Calculated properties

r²SCAN predicts that K3Au2I [P4/mmm] has a unit cell volume (6 atoms) of 201.7 Å³ and a volume per atom of 33.61 Å³.